According to DFT (r2SCAN), tetragonal VMoRh6 (No. 123) has a bare intraband plasma frequency ħω_p of 5.63 eV, a lowest plasmon energy ħω_pl of 9.61 eV, a negative of the ratio of the real to the imaginary part of the permittivity at 633 nm of 0.09, a percentage of solar radiation absorbed by an opaque slab of 27 %, a light transmittance τ_v of a 10 nm layer of 5 % and a spectral extent of optical hyperbolicity of 0.00 eV.

According to DFT (r2SCAN), tetragonal CaCu2Ga2 (No. 139) has a bare intraband plasma frequency ħω_p of 6.60 eV, a lowest bare plasma energy over all polarisations of 6.46 eV, a lowest plasmon energy ħω_pl of 13.42 eV, a negative of the ratio of the real to the imaginary part of the permittivity at 633 nm of 0.81, a percentage of solar radiation absorbed by an opaque slab of 28 % and a light transmittance τ_v of a 10 nm layer of 35 %.

At the DFT (r2SCAN) level, tetragonal Hf2MoGa (No. 123) shows a bare intraband plasma frequency ħω_p of 4.38 eV, a lowest bare plasma energy over all polarisations of 3.62 eV, a lowest plasmon energy ħω_pl of 19.12 eV, a percentage of solar radiation absorbed by an opaque slab of 47 %, a light transmittance τ_v of a 10 nm layer of 19 % and a spectral extent of optical hyperbolicity of 0.00 eV.

At the DFT (r2SCAN) level, CaPdAl9 (P63/mmc) shows a bare intraband plasma frequency ħω_p of 4.60 eV, a lowest bare plasma energy over all polarisations of 4.50 eV, a lowest plasmon energy ħω_pl of 14.94 eV, a negative of the ratio of the real to the imaginary part of the permittivity at 633 nm of 0.43, a percentage of solar radiation absorbed by an opaque slab of 29 % and a light transmittance τ_v of a 10 nm layer of 12 %.

According to DFT (r2SCAN), orthorhombic Pt2HfGe (No. 63) has a bare intraband plasma frequency ħω_p of 4.02 eV, a lowest bare plasma energy over all polarisations of 2.57 eV, a lowest plasmon energy ħω_pl of 17.59 eV, a percentage of solar radiation absorbed by an opaque slab of 50 %, a light transmittance τ_v of a 10 nm layer of 20 % and a spectral extent of optical hyperbolicity of 0.25 eV.

At the DFT (r2SCAN) level, trigonal HfNiAuAl (No. 164) shows a bare intraband plasma frequency ħω_p of 3.46 eV, a lowest bare plasma energy over all polarisations of 2.31 eV, a lowest plasmon energy ħω_pl of 14.30 eV, a percentage of solar radiation absorbed by an opaque slab of 50 %, a light transmittance τ_v of a 10 nm layer of 29 % and a spectral extent of optical hyperbolicity of 0.00 eV.

At the DFT (r2SCAN) level, rhombohedral YCo2Cu (No. 160) shows a bare intraband plasma frequency ħω_p of 3.78 eV, a lowest bare plasma energy over all polarisations of 3.02 eV, a lowest plasmon energy ħω_pl of 12.82 eV, a negative of the ratio of the real to the imaginary part of the permittivity at 633 nm of 0.09, a percentage of solar radiation absorbed by an opaque slab of 42 % and a light transmittance τ_v of a 10 nm layer of 23 %.

According to DFT (r2SCAN), hexagonal Ba2Cu6P3 (No. 189) has a bare intraband plasma frequency ħω_p of 2.39 eV, a lowest bare plasma energy over all polarisations of 1.14 eV, a lowest plasmon energy ħω_pl of 11.96 eV, a percentage of solar radiation absorbed by an opaque slab of 59 %, a light transmittance τ_v of a 10 nm layer of 34 % and a spectral extent of optical hyperbolicity of 0.19 eV.

At the DFT (r2SCAN) level, Sr2Ag3Al (Cm) shows a bare intraband plasma frequency ħω_p of 3.04 eV, a lowest bare plasma energy over all polarisations of 2.44 eV, a lowest plasmon energy ħω_pl of 8.50 eV, a negative of the ratio of the real to the imaginary part of the permittivity at 633 nm of 0.55, a percentage of solar radiation absorbed by an opaque slab of 35 % and a light transmittance τ_v of a 10 nm layer of 32 %.

According to DFT (r2SCAN), hexagonal Hf5Ge3B (No. 193) has a bare intraband plasma frequency ħω_p of 2.87 eV, a lowest bare plasma energy over all polarisations of 2.24 eV, a lowest plasmon energy ħω_pl of 18.81 eV, a percentage of solar radiation absorbed by an opaque slab of 49 %, a light transmittance τ_v of a 10 nm layer of 23 % and a spectral extent of optical hyperbolicity of 0.00 eV.

At the DFT (r2SCAN) level, orthorhombic Y2PdSn6 (No. 65) shows a bare intraband plasma frequency ħω_p of 4.52 eV, a lowest bare plasma energy over all polarisations of 2.96 eV, a lowest plasmon energy ħω_pl of 13.89 eV, a negative of the ratio of the real to the imaginary part of the permittivity at 633 nm of 0.33, a percentage of solar radiation absorbed by an opaque slab of 36 % and a light transmittance τ_v of a 10 nm layer of 21 %.

At the DFT (r2SCAN) level, tetragonal Pr2MgNi2 (No. 127) shows a bare intraband plasma frequency ħω_p of 3.26 eV, a lowest bare plasma energy over all polarisations of 3.07 eV, a lowest plasmon energy ħω_pl of 12.60 eV, a negative of the ratio of the real to the imaginary part of the permittivity at 633 nm of 0.23, a percentage of solar radiation absorbed by an opaque slab of 36 % and a light transmittance τ_v of a 10 nm layer of 21 %.

According to DFT (r2SCAN), tetragonal Sr2Ag3Zn5 (No. 115) has a bare intraband plasma frequency ħω_p of 5.13 eV, a lowest bare plasma energy over all polarisations of 4.22 eV, a lowest plasmon energy ħω_pl of 9.29 eV, a negative of the ratio of the real to the imaginary part of the permittivity at 633 nm of 1.5, a percentage of solar radiation absorbed by an opaque slab of 23 % and a light transmittance τ_v of a 10 nm layer of 34 %.

At the DFT (r2SCAN) level, orthorhombic Sr3Mg2In3 (No. 71) shows a bare intraband plasma frequency ħω_p of 3.59 eV, a lowest bare plasma energy over all polarisations of 2.92 eV, a lowest plasmon energy ħω_pl of 10.82 eV, a negative of the ratio of the real to the imaginary part of the permittivity at 633 nm of 0.44, a percentage of solar radiation absorbed by an opaque slab of 37 % and a light transmittance τ_v of a 10 nm layer of 29 %.

At the DFT (r2SCAN) level, tetragonal MgZr3Zn4 (No. 139) shows a bare intraband plasma frequency ħω_p of 2.87 eV, a lowest bare plasma energy over all polarisations of 2.43 eV, a lowest plasmon energy ħω_pl of 14.91 eV, a percentage of solar radiation absorbed by an opaque slab of 44 %, a light transmittance τ_v of a 10 nm layer of 21 % and a spectral extent of optical hyperbolicity of 0.00 eV.

At the DFT (r2SCAN) level, tetragonal PdAl5 (No. 140) shows a bare intraband plasma frequency ħω_p of 4.49 eV, a lowest bare plasma energy over all polarisations of 3.58 eV, a lowest plasmon energy ħω_pl of 16.46 eV, a negative of the ratio of the real to the imaginary part of the permittivity at 633 nm of 0.09, a percentage of solar radiation absorbed by an opaque slab of 33 % and a light transmittance τ_v of a 10 nm layer of 11 %.

At the DFT (r2SCAN) level, orthorhombic Y3ScAu2 (No. 26) shows a bare intraband plasma frequency ħω_p of 2.17 eV, a lowest bare plasma energy over all polarisations of 1.94 eV, a lowest plasmon energy ħω_pl of 12.40 eV, a negative of the ratio of the real to the imaginary part of the permittivity at 633 nm of 0.05, a percentage of solar radiation absorbed by an opaque slab of 48 % and a light transmittance τ_v of a 10 nm layer of 30 %.

According to r2SCAN+rVV10, monoclinic La3CTe2 (No. 15) has a bare intraband plasma frequency ħω_p of 2.61 eV, a lowest bare plasma energy over all polarisations of 2.22 eV, a lowest plasmon energy ħω_pl of 1.04 eV, a photon-energy span of the clear window above the plasmon of 0.27 eV, a percentage of solar radiation absorbed by an opaque slab of 68 % and a light transmittance τ_v of a 10 nm layer of 47 %.

According to DFT (r2SCAN), monoclinic YAg2SnS4 (No. 10) has a bare intraband plasma frequency ħω_p of 3.24 eV, a lowest bare plasma energy over all polarisations of 2.50 eV, a lowest plasmon energy ħω_pl of 15.51 eV, an interband absorption edge of 1.03 eV, a percentage of solar radiation absorbed by an opaque slab of 69 % and a light transmittance τ_v of a 10 nm layer of 51 %.

According to DFT (r2SCAN), Y5Rh4Ir (P4/mmm) has a bare intraband plasma frequency ħω_p of 3.95 eV, a lowest bare plasma energy over all polarisations of 3.74 eV, a lowest plasmon energy ħω_pl of 10.62 eV, a negative of the ratio of the real to the imaginary part of the permittivity at 633 nm of 0.64, a percentage of solar radiation absorbed by an opaque slab of 39 % and a light transmittance τ_v of a 10 nm layer of 47 %.

At the DFT (r2SCAN) level, orthorhombic Ca2Au4Zn5 (No. 69) shows a bare intraband plasma frequency ħω_p of 4.98 eV, a lowest bare plasma energy over all polarisations of 4.63 eV, a lowest plasmon energy ħω_pl of 8.43 eV, a negative of the ratio of the real to the imaginary part of the permittivity at 633 nm of 0.57, a percentage of solar radiation absorbed by an opaque slab of 32 % and a light transmittance τ_v of a 10 nm layer of 30 %.

According to DFT (r2SCAN), orthorhombic Ca2AuZn5 (No. 63) has a bare intraband plasma frequency ħω_p of 4.41 eV, a lowest bare plasma energy over all polarisations of 3.57 eV, a lowest plasmon energy ħω_pl of 11.04 eV, a negative of the ratio of the real to the imaginary part of the permittivity at 633 nm of 1.0, a percentage of solar radiation absorbed by an opaque slab of 25 % and a light transmittance τ_v of a 10 nm layer of 28 %.

According to DFT (r2SCAN), cubic Sr2AgZn (No. 225) has a bare intraband plasma frequency ħω_p of 5.15 eV, a lowest plasmon energy ħω_pl of 6.93 eV, a negative of the ratio of the real to the imaginary part of the permittivity at 633 nm of 0.72, a percentage of solar radiation absorbed by an opaque slab of 34 %, a light transmittance τ_v of a 10 nm layer of 54 % and an interband ε_2 averaged over 800–2500 nm of 14.

According to DFT (r2SCAN), tetragonal Ta2MoB2 (No. 127) has a bare intraband plasma frequency ħω_p of 3.35 eV, a lowest bare plasma energy over all polarisations of 3.06 eV, a lowest plasmon energy ħω_pl of 23.68 eV, a percentage of solar radiation absorbed by an opaque slab of 43 %, a light transmittance τ_v of a 10 nm layer of 21 % and a spectral extent of optical hyperbolicity of 0.00 eV.

According to DFT (r2SCAN), orthorhombic PuSi (No. 62) has a bare intraband plasma frequency ħω_p of 1.88 eV, a lowest bare plasma energy over all polarisations of 1.77 eV, a lowest plasmon energy ħω_pl of 14.29 eV, a percentage of solar radiation absorbed by an opaque slab of 54 %, a light transmittance τ_v of a 10 nm layer of 30 % and a spectral extent of optical hyperbolicity of 0.00 eV.

At the DFT (r2SCAN) level, trigonal Y2Ni12P7 (No. 147) shows a bare intraband plasma frequency ħω_p of 2.48 eV, a lowest bare plasma energy over all polarisations of 1.86 eV, a lowest plasmon energy ħω_pl of 19.90 eV, a negative of the ratio of the real to the imaginary part of the permittivity at 633 nm of 0.07, a percentage of solar radiation absorbed by an opaque slab of 46 % and a light transmittance τ_v of a 10 nm layer of 32 %.

At the r2SCAN+rVV10 level, rhombohedral Ca2LaZn2Ge2 (No. 166) shows a bare intraband plasma frequency ħω_p of 2.40 eV, a lowest bare plasma energy over all polarisations of 1.86 eV, a lowest plasmon energy ħω_pl of 12.44 eV, a percentage of solar radiation absorbed by an opaque slab of 53 %, a light transmittance τ_v of a 10 nm layer of 31 % and a spectral extent of optical hyperbolicity of 0.00 eV.

According to DFT (r2SCAN), YVGe (P4/nmm) has a bare intraband plasma frequency ħω_p of 3.08 eV, a lowest bare plasma energy over all polarisations of 1.75 eV, a lowest plasmon energy ħω_pl of 16.18 eV, a percentage of solar radiation absorbed by an opaque slab of 50 %, a light transmittance τ_v of a 10 nm layer of 24 % and a spectral extent of optical hyperbolicity of 0.00 eV.

At the r2SCAN+rVV10 level, CaLa2O2 (I4/mmm) shows a bare intraband plasma frequency ħω_p of 2.72 eV, a lowest bare plasma energy over all polarisations of 1.60 eV, a lowest plasmon energy ħω_pl of 2.25 eV, a photon-energy span of the clear window above the plasmon of 0.00 eV, a negative of the ratio of the real to the imaginary part of the permittivity at 633 nm of 0.35 and a percentage of solar radiation absorbed by an opaque slab of 58 %.

At the DFT (r2SCAN) level, hexagonal YHfPd4Al2 (No. 187) shows a bare intraband plasma frequency ħω_p of 4.70 eV, a lowest bare plasma energy over all polarisations of 3.27 eV, a lowest plasmon energy ħω_pl of 13.53 eV, a negative of the ratio of the real to the imaginary part of the permittivity at 633 nm of 0.28, a percentage of solar radiation absorbed by an opaque slab of 41 % and a light transmittance τ_v of a 10 nm layer of 48 %.

At the DFT (r2SCAN) level, tetragonal NbFe4Al3 (No. 123) shows a bare intraband plasma frequency ħω_p of 3.65 eV, a lowest bare plasma energy over all polarisations of 1.75 eV, a lowest plasmon energy ħω_pl of 19.68 eV, a percentage of solar radiation absorbed by an opaque slab of 47 %, a light transmittance τ_v of a 10 nm layer of 21 % and a spectral extent of optical hyperbolicity of 0.00 eV.

According to DFT (r2SCAN), monoclinic Y4Ag2In5 (No. 10) has a bare intraband plasma frequency ħω_p of 3.90 eV, a lowest bare plasma energy over all polarisations of 3.14 eV, a lowest plasmon energy ħω_pl of 12.22 eV, a negative of the ratio of the real to the imaginary part of the permittivity at 633 nm of 0.07, a percentage of solar radiation absorbed by an opaque slab of 41 % and a light transmittance τ_v of a 10 nm layer of 29 %.